First-principles data

V₅Al (space group No. 12), on the lattice of Cr5Al; BEEF-vdW; density of states within about 0.2 eV of the Fermi energy: 1.351 states/eV per atom
Mg8Pt2Ge (space group Immm); r2SCAN; imaginary part of the interband dielectric function at 3 eV: 13; imaginary part of the interband dielectric function at 5 eV: 4.1
Sc₂Ni₃P₄ (space group No. 115); r2SCAN; mean interband ε″ (800–2500 nm): 29
Sr₂TiO₄(001) covered by Ru₅Si₃(010); r2SCAN+rVV10 with HSE06 band edges (remark: this method failed a lab check: a barrier's change between two metals on one substrate); φ_Bn: 0.19 eV; φ_Bp: 3.34 eV